DFT results

crystal & space group & method & result \\
\hline
orthorhombic KNaGeAs₂ & Ima2 & PET-OMAD-S+D3(BJ) (machine-learned potential) & volume of the unit cell 520.7 Å³; number of atoms in the cell 20; volume per atom 26.04 Å³ \\
monoclinic Mg₅CdHg₂Se₈ (magnesium cadmium mercury selenide) & Cm & r²SCAN & volume of the unit cell 876.5 Å³; number of formula units Z 2 \\
tetragonal Ga₄SiSb₂Te & I-42m & r2SCAN+rVV10 & volume of the unit cell (16 atoms) 431.4 Å³ \\
tetragonal HfTaN (hafnium tantalum nitride) & P4/nmm & r2SCAN+SOC & volume of the unit cell (Z = 2) 84.44 Å³ \\
NbSSe & R3m & optB88-vdW & volume of the unit cell (hexagonal axes) 193.7 Å³; number of formula units Z 3; volume per atom 21.52 Å³ \\
monoclinic Y₆SiTe₃Se₂ & C2/m & r²SCAN & volume of the unit cell (Z = 2) 646.0 Å³; volume per atom 26.92 Å³ \\
AgCl & Cmcm & rev-vdW-DF2 & volume of the unit cell 202.9 Å³; number of atoms in the cell 8 \\
tetragonal TiCoSi (titanium cobalt silicide) & P4/nmm & HSE12s & volume of the unit cell 77.24 Å³; number of atoms in the cell 6; volume per atom 12.87 Å³ \\
cubic Y₄IrCd intermetallic & F-43m & r²SCAN & volume of the unit cell 2538 Å³; number of formula units Z 16; volume per atom 26.44 Å³ \\
MgLa2CoCd & P4/mmm & mBEEF & volume of the unit cell 134.1 Å³; number of formula units Z 1; volume per atom 26.82 Å³ \\
BaFe6As4O20 & Pm & r2SCAN+U & volume of the unit cell 475.8 Å³; number of formula units Z 1 \\
B2 PdBe & Pm-3m & DFT-LDA & volume of the unit cell 21.32 Å³; number of formula units Z 1; volume per atom 10.66 Å³ \\
monoclinic BaAuSb₂ (barium gold antimonide) & P2₁/m & r²SCAN & volume of the unit cell 253.0 Å³; number of formula units Z 2 \\
Zn2Ge2SbP3 & C2 & r2SCAN+rVV10 & volume of the unit cell 345.3 Å³; number of formula units Z 2 \\
NaCl-type CdS & - & r²SCAN & volume of the unit cell 162.2 Å³; number of atoms in the cell 8 \\
orthorhombic Sc₃P₂ (scandium phosphide) & Pnma & SevenNet-0 (machine-learned potential) & volume of the unit cell 378.2 Å³; number of formula units Z 4 \\